Calculated properties

r2SCAN with HSE06 band edges run on CaPd gate electrode on amorphous Al2O3 (remark: a learned potential made the glass; doubtful) finished: hole barrier = 5.038 eV
r2SCAN with hybrid band edges run on amorphous Ti0.6Sc0.4O1.8 on 4H-SiC (remark: a learned potential made the glass) finished: hole barrier = 2.041 eV
r2SCAN with HSE06 band edges run on Zr3W gate electrode on amorphous ZrO2 (remark: a learned potential made the glass; doubtful) finished: hole barrier = 4.215 eV
r2SCAN with HSE06 band edges run on crystalline Hf3AlN4 gate electrode on amorphous Al2O3, interfacial oxygen 2 nm⁻² (remark: a learned potential made the glass; doubtful) finished: hole barrier = 4.896 eV
r2SCAN with HSE06 band edges run on Sr3Hf on amorphous SiO2 (remark: a learned potential made the glass; doubtful) finished: hole barrier = 6.28 eV
r2SCAN with hybrid band edges run on amorphous Ba0.5Nb0.5O1.27N0.32/4H-SiC insulator-semiconductor interface (remark: a learned potential made the glass) finished: hole barrier = 1.73 eV
r2SCAN with HSE06 band edges run on HfTi gate electrode on amorphous Al2O3 (remark: a learned potential made the glass; doubtful) finished: hole barrier = 4.579 eV
r2SCAN+rVV10 with HSE06 band edges run on rhombohedral Mo3Te4(01-12) on cubic PbS(110) (remark: this method failed a lab check: a barrier's change between two metals on one substrate) finished: hole barrier = 0.12 eV
r2SCAN with HSE06 band edges run on Ni3Bi gate electrode on amorphous HfO2 (remark: a learned potential made the glass; doubtful) finished: hole barrier = 3.69 eV
r2SCAN with HSE06 band edges run on Ta3Ni gate electrode on amorphous SiO2 (remark: a learned potential made the glass; doubtful) finished: hole barrier = 5.12 eV
r2SCAN with HSE06 band edges run on VNi3–α-Ga2O3(0001) interface (remark: this method failed its lab check) finished: hole barrier = 4.12 eV
r2SCAN with HSE06 band edges run on Au3Fe gate electrode on amorphous SiO2 (remark: a learned potential made the glass; doubtful) finished: hole barrier = 4.36 eV
r2SCAN+rVV10 with HSE06 band edges run on cubic NbN(100) on cubic In2O3(100) (remark: this method failed a lab check: a barrier's change between two metals on one substrate) finished: hole barrier = 2.87 eV
r2SCAN with HSE06 band edges run on Al3Mn gate electrode on amorphous ZrO2 (remark: a learned potential made the glass; doubtful) finished: hole barrier = 4.23 eV
r2SCAN with HSE06 band edges run on crystalline HfNbC2 gate electrode on amorphous HfO2, interfacial oxygen 2 nm⁻² (remark: a learned potential made the glass; doubtful) finished: hole barrier = 2.762 eV
r2SCAN with HSE06 band edges run on Sb3W on amorphous SiO2 (remark: a learned potential made the glass; doubtful) finished: hole barrier = 4.76 eV
r2SCAN with HSE06 band edges run on Bi3Ir gate electrode on amorphous Al2O3 (remark: a learned potential made the glass; doubtful) finished: hole barrier = 4.163 eV
r2SCAN with hybrid band edges run on amorphous Al0.6Ti0.4O1.24N0.31 on GaN (remark: a learned potential made the glass) finished: hole barrier = 0.455 eV
r2SCAN with HSE06 band edges run on crystalline Os on amorphous HfO2 (remark: a learned potential made the glass; doubtful) finished: hole barrier = 3.41 eV
r2SCAN with HSE06 band edges run on Nb3Ta on amorphous Al2O3 (remark: a learned potential made the glass; doubtful) finished: hole barrier = 4.388 eV
r2SCAN with HSE06 band edges run on crystalline Hf3ZrN4 gate electrode on amorphous ZrO2, interfacial oxygen 2 nm⁻² (remark: a learned potential made the glass; doubtful) finished: hole barrier = 4.119 eV
r2SCAN with HSE06 band edges run on Ni3In gate electrode on amorphous HfO2 (remark: a learned potential made the glass; doubtful) finished: hole barrier = 3.709 eV
r2SCAN with HSE06 band edges run on largely disordered Zr3Ni gate electrode on amorphous HfO2, interfacial oxygen 7 nm⁻² (remark: a learned potential made the glass; doubtful) finished: hole barrier = 4.572 eV
r2SCAN with HSE06 band edges run on Ru3Ta gate electrode on amorphous Al2O3 (remark: a learned potential made the glass; doubtful) finished: hole barrier = 4.122 eV
r2SCAN with hybrid band edges run on amorphous Zn0.9Si0.1O1.1/4H-SiC insulator-semiconductor interface (remark: a learned potential made the glass) finished: hole barrier = 2.002 eV
r2SCAN with HSE06 band edges run on In3Co on amorphous ZrO2 (remark: a learned potential made the glass; doubtful) finished: hole barrier = 3.925 eV
r2SCAN with HSE06 band edges run on largely disordered Hf3Ir on amorphous ZrO2 with 2 O/nm² between them (remark: a learned potential made the glass; doubtful) finished: hole barrier = 4.25 eV
r2SCAN with HSE06 band edges run on largely disordered La3Pt gate electrode on amorphous ZrO2, interfacial oxygen 2 nm⁻² (remark: a learned potential made the glass; doubtful) finished: hole barrier = 4.389 eV
r2SCAN with HSE06 band edges run on largely disordered AgAl on amorphous HfO2 with 7 O/nm² between them (remark: a learned potential made the glass; doubtful) finished: hole barrier = 4.144 eV